{"formula": "LiVTe2", "sg": "R-3m", "xc": "PET-OMat-S (machine-learned potential)", "unit cell volume (hexagonal axes, 12 atoms) [Å³]": 283.4, "volume per atom [Å³]": 23.61}
{"formula": "Ta2WNb2MoC3N3", "sg": "Cm", "xc": "PET-OMat-S (machine-learned potential)", "unit-cell volume [Å³]": 257.5, "number of atoms in the cell": 24}
{"formula": "Na3Ag3Ga8", "sg": "Immm", "xc": "r2SCAN meta-GGA", "unit cell volume [Å³]": 536.8, "number of atoms in the cell": 28}
{"formula": "CsAgRuBr6", "sg": "P312", "xc": "PET-OMat-S (machine-learned potential)", "unit cell volume (9 atoms) [Å³]": 351.5}
{"formula": "Cd2Zn3S5", "sg": "R3m", "xc": "PET-OMat-S+D3(BJ) (machine-learned potential)", "unit-cell volume (hexagonal axes) [Å³]": 649.3, "number of atoms in the cell": 30}
{"formula": "beta-cristobalite silicon(IV) oxide", "sg": "I-42d", "xc": "PBE+D4", "volume of the unit cell (Z = 4) [Å³]": 171.2}
{"formula": "Cu2MgTiS2Se2", "sg": "Fmm2", "xc": "HSE06 hybrid DFT", "volume of the unit cell (32 atoms) [Å³]": 685.9}
{"formula": "Ba2CrF6", "sg": "P-1", "xc": "DFT (PBEsol)", "volume of the conventional unit cell (18 atoms) [Å³]": 274.9}
{"formula": "Al2CO", "sg": "R-3m", "xc": "r2SCAN meta-GGA", "unit-cell volume (hexagonal axes) [Å³]": 237.6, "number of formula units Z": 6}
{"formula": "Ga4AlP2As3", "sg": "R3m", "xc": "DFT (PBEsol)", "cell volume (hexagonal axes, 30 atoms) [Å³]": 649.9}
{"formula": "C7H7N2SBr", "sg": "C2/c", "xc": "r²SCAN+D4", "volume of the unit cell (Z = 8) [Å³]": 1742, "volume per atom [Å³]": 12.10}
{"formula": "SrTiO3", "sg": "R-3c", "xc": "r2SCAN meta-GGA", "unit-cell volume (hexagonal axes) [Å³]": 357.6, "number of atoms in the cell": 30}
{"formula": "B2 CoGa", "sg": "Pm-3m", "xc": "r2SCAN meta-GGA", "volume of the unit cell [Å³]": 23.01, "number of formula units Z": 1}
{"formula": "Sc6Be16Ge7", "sg": "P-6", "xc": "r2SCAN meta-GGA", "unit cell volume [Å³]": 380.5, "number of atoms in the cell": 29}
{"formula": "magnesium diazide", "sg": "C2/m", "xc": "r²SCAN+rVV10", "conventional cell volume [Å³]": 176.1, "number of formula units Z": 2}
{"formula": "YNi3Si2", "sg": "P6/mmm", "xc": "AM05", "unit cell volume [Å³]": 81.20, "number of formula units Z": 1}
{"formula": "SnPbGe3Si", "sg": "Cm", "xc": "r2SCAN meta-GGA", "unit cell volume [Å³]": 323.5, "number of atoms in the cell": 12}
{"formula": "RuIr2S4", "sg": "C2/m", "xc": "r2SCAN meta-GGA", "unit cell volume (Z = 2) [Å³]": 227.5, "volume per atom [Å³]": 16.25}
{"formula": "CaFeO(AsO4)", "sg": "C2/c", "xc": "r²SCAN+U", "cell volume (Z = 4) [Å³]": 389.1}
{"formula": "GeSe2", "sg": "I-42d", "xc": "PET-OMat-S (machine-learned potential)", "cell volume (Z = 4) [Å³]": 359.5}
{"formula": "Hf2GaN", "sg": "P63/mmc", "xc": "r2SCAN meta-GGA", "unit-cell volume (Z = 2) [Å³]": 123.0}
{"formula": "CoPt", "sg": "R3m", "xc": "DFT (PBEsol)", "unit cell volume (hexagonal axes, 24 atoms) [Å³]": 314.0, "volume per atom [Å³]": 13.09}
{"formula": "HfB2O5", "sg": "P21/c", "xc": "r²SCANh", "cell volume V (Z = 4) [Å³]": 269.8}
{"formula": "hafnium(IV) silicate", "sg": "P-4m2", "xc": "PET-MAD-S 1.6 (machine-learned potential)", "unit-cell volume [Å³]": 62.81, "number of formula units Z": 1}
{"formula": "Pd3Ni3In2Sb2", "sg": "Pmm2", "xc": "DFT-LDA", "unit cell volume [Å³]": 166.9, "number of formula units Z": 1}
{"formula": "bismuth orthosilicate", "sg": "I-43d", "xc": "r²SCAN+rVV10", "unit cell volume (Z = 4) [Å³]": 1075, "volume per atom [Å³]": 14.14}
{"formula": "BaLaTi2N5", "sg": "P4/mmm", "xc": "DFT (PBEsol)", "volume of the unit cell [Å³]": 125.2, "number of atoms in the cell": 9}
{"formula": "Sr2TiRuO6", "sg": "P4/mmm", "xc": "DFT-LDA", "volume of the conventional unit cell [Å³]": 115.4, "number of formula units Z": 1}
{"formula": "zincblende indium monophosphide", "xc": "PET-MAD-S 1.6 (machine-learned potential)", "unit cell volume (8 atoms) [Å³]": 205.8, "volume per atom [Å³]": 25.72}
{"formula": "SnWS3Se", "sg": "Ima2", "xc": "SevenNet-0 (machine-learned potential)", "cell volume V (Z = 4) [Å³]": 565.3, "volume per atom [Å³]": 23.56}
{"formula": "Sn2Ge2C3", "sg": "R3m", "xc": "DFT (PBEsol)", "conventional cell volume (hexagonal axes) [Å³]": 671.2, "number of formula units Z": 6}
{"formula": "Zr3RuZn2", "sg": "P4/mmm", "xc": "DFT (PBEsol)", "cell volume V [Å³]": 105.1, "number of formula units Z": 1}